Simulation summary

Task: estimate the r²SCAN result for MgPtGa₅ (P4/mmm).
Answer: energy above the convex hull 107 meV per atom, atomisation energy per atom 3.34 eV atom⁻¹, total density of states (TDOS) at E_F 0.32 per eV per atom, unrenormalised electronic heat capacity coefficient 5.18 mJ/(mol K²), ρ_calc 7.66 g/cm³ and heat of formation with spin-orbit effects included -0.252 eV atom⁻¹

Q: What does r²SCAN give for Zr₃Ir₂PdZnIn₂ (Amm2)?
A: The energy above the convex hull is 7 meV per atom, the atomisation energy per atom is 5.39 eV atom⁻¹, the total density of states (TDOS) at E_F is 0.59 per eV per atom, the unrenormalised electronic heat capacity coefficient is 12.51 mJ/(mol K²), the ρ_calc is 10.61 g/cm³ and the heat of formation with spin-orbit effects included is -0.755 eV atom⁻¹.

Q: What does PBEsol+DMFT give for B11 TiAu (P4/nmm)?
A: The Sommerfeld parameter γ is 2.944 mJ/(mol K²).

Q: What does PBEsol+DMFT give for Hf₂Fe₇ (C2/m)?
A: The Sommerfeld parameter γ is 128.43 mJ/(mol K²).

Q: What does r²SCAN give for CsAsF₄ (P2₁)?
A: The vibrational entropy at 50 K is 45.0 J/(mol K), the vibrational entropy at 100 K is 94.2 J/(mol K), the vibrational entropy at 200 K is 164.4 J/(mol K), the vibrational entropy at 298 K is 213.6 J/(mol K), the vibrational entropy at 600 K is 310.2 J/(mol K) and the vibrational entropy at 1000 K is 385.2 J/(mol K).

Task: estimate the LDA result for K2S (Fm-3m).
Answer: minimum optical phonon frequency ω_min at the Γ point (imaginary modes negative) 133.7 1/cm, isotropically averaged linear thermal expansion coefficient (TEC) at room temperature 22.94 10⁻⁶/K, heat-capacity-weighted average of the mode Grüneisen parameters at room temperature 1.268, constant-pressure heat capacity (Cp) at room temperature 73.92 J/(mol K) and S(298.15 K) 114.36 J/(mol K)
Experimentally, it has a heat capacity of 75 J/(mol K) (298 K).

Task: estimate the r²SCAN result for Y4CNSe2 (P2/m).
Answer: energy above the convex hull 29 meV per atom, atomisation energy per atom 5.94 eV atom⁻¹, total density of states (TDOS) at E_F 0.25 per eV per atom, unrenormalised electronic heat capacity coefficient 4.80 mJ/(mol K²) and ρ_calc 5.75 g/cm³

Q: What does r²SCAN give for LaMg2H7 (P41212)?
A: The vibrational entropy at 50 K is 7 J/(mol K), the vibrational entropy at 100 K is 27 J/(mol K), the vibrational entropy at 200 K is 69 J/(mol K), the vibrational entropy at 298 K is 107 J/(mol K), the vibrational entropy at 600 K is 212 J/(mol K) and the vibrational entropy at 1000 K is 318 J/(mol K).

Q: What does r²SCAN give for Pd₃Pt (P-6m2)?
A: The energy above the convex hull is 24 meV per atom, the atomisation energy per atom is 4.50 eV atom⁻¹, the total density of states (TDOS) at E_F is 1.39 per eV per atom, the unrenormalised electronic heat capacity coefficient is 13.08 mJ/(mol K²), the ρ_calc is 14.17 g/cm³ and the heat of formation with spin-orbit effects included is -0.005 eV atom⁻¹.

Q: What does r2SCAN+rVV10 give for amorphous Si₉₁H₉ (mass density 2.364 g cm⁻³) (remark: a learned potential made the glass)?
A: The vibrational entropy (300 K) is 2.33 k_B per atom and the ZPE is 72.5 meV per atom.

Q: What does PBEsol+DMFT give for VPt₃ (I4/mmm) (on the lattice of VAg3)?
A: The Sommerfeld parameter γ is 19.940 mJ/(mol K²).

Task: estimate the r²SCAN result for MnFe4 (Fmmm).
Answer: energy above the convex hull 86 meV per atom, atomisation energy per atom 4.29 eV atom⁻¹, total density of states (TDOS) at E_F 0.78 per eV per atom, unrenormalised electronic heat capacity coefficient 9.15 mJ/(mol K²) and ρ_calc 7.64 g/cm³

Q: What does r²SCAN give for Ca₄Ag₃Sn (Pmm2)?
A: The energy above the convex hull is 64 meV per atom, the atomisation energy per atom is 2.93 eV atom⁻¹, the total density of states (TDOS) at E_F is 0.50 per eV per atom, the unrenormalised electronic heat capacity coefficient is 9.44 mJ/(mol K²), the ρ_calc is 4.55 g/cm³ and the heat of formation with spin-orbit effects included is -0.406 eV atom⁻¹.

Q: What does r2SCAN+rVV10 give for Cs2PaPuS4 (P2/m)?
A: The energy above the convex hull is 9 meV per atom, the atomisation energy per atom is 4.90 eV atom⁻¹, the total density of states (TDOS) at E_F is 0.51 per eV per atom, the unrenormalised electronic heat capacity coefficient is 9.60 mJ/(mol K²), the ρ_calc is 6.12 g/cm³ and the heat of formation with spin-orbit effects included is -1.831 eV atom⁻¹.

Task: estimate the r2SCAN+U result for Ca2NiAtO6 (P21/c).
Answer: energy above the convex hull 18 meV per atom, total density of states (TDOS) at E_F 0.05 per eV per atom, unrenormalised electronic heat capacity coefficient 1.2 mJ/(mol K²), ρ_calc 5.90 g/cm³ and heat of formation with spin-orbit effects included -1.744 eV atom⁻¹

Q: What does r2SCAN+rVV10 give for amorphous 35.2Al₂O₃-21.1B₂O₃-35.9SiO₂-7.8BaO (mol%) (remark: a learned potential made the glass; the cells have voids)?
A: The vibrational entropy (300 K) is 1.74 k_B per atom and the ZPE is 103 meV per atom.